Simulation summary

Ag6SbO6 (space group P-31c) | r²SCAN | quadrupole coupling size (O) 3.95 MHz | highest NQR line (O) 1.13 MHz
Ba2CoSi2O7 (space group C2/c) | r2SCAN+U | quadrupole coupling size (Co) 45.1 MHz | highest NQR line (Co) 9.27 MHz | field gradient Vzz (Si) 3.51 ×10²¹ V/m² | field gradient's asymmetry (Si) 0.61